First-principles data

- CuNiTe3 in Cmc21: r2SCAN average QTAIM charge of Cu 0.24 e, average QTAIM charge of Ni 0.17 e, average QTAIM charge of Te -0.13 e
- FeNb3S6 in P6322: r2SCAN average QTAIM charge of Fe 1.12 e, average QTAIM charge of Nb 1.59 e, average QTAIM charge of S -0.98 e
- Ni14GaAs in P4/mmm: r2SCAN average QTAIM charge of Ni -0.02 e, average QTAIM charge of Ga 0.42 e, average QTAIM charge of As -0.18 e
- RbTlFe2Cl8 in C2/m: r2SCAN+U+rVV10 average QTAIM charge of Rb 0.89 e, average QTAIM charge of Tl 0.81 e, average QTAIM charge of Fe 1.62 e, average QTAIM charge of Cl -0.62 e
- Mg2Ag2Ga in C2/m: r2SCAN average QTAIM charge of Mg 1.52 e, average QTAIM charge of Ag -1.11 e, average QTAIM charge of Ga -0.82 e
- Fr2Cu2Cl5 in Imma: r2SCAN+rVV10 average QTAIM charge of Fr 0.87 e, average QTAIM charge of Cu 0.83 e, average QTAIM charge of Cl -0.68 e
- Gd2Ti2O7 (gadolinium titanate) in C2/m: r2SCAN average QTAIM charge of Gd 2.20 e, average QTAIM charge of Ti 2.28 e, average QTAIM charge of O -1.28 e
- Li8P2Se in Immm: r2SCAN average QTAIM charge of Li 0.86 e, average QTAIM charge of P -2.53 e, average QTAIM charge of Se -1.83 e
- ZrGeTe4 in Cmc2_1: r2SCAN+rVV10 average QTAIM charge of Zr 1.69 e, average QTAIM charge of Ge 0.22 e, average QTAIM charge of Te -0.48 e
- Ba7Al4Sb9 in Pmmn: r2SCAN+rVV10 average QTAIM charge of Ba 1.32 e, average QTAIM charge of Al 1.59 e, average QTAIM charge of Sb -1.74 e
- La2Te5 in Cmcm: r2SCAN+rVV10 average QTAIM charge of La 1.69 e, average QTAIM charge of Te -0.67 e
- Mo3Mn3B8 in Pmm2: r2SCAN average QTAIM charge of Mo 0.96 e, average QTAIM charge of Mn 0.73 e, average QTAIM charge of B -0.63 e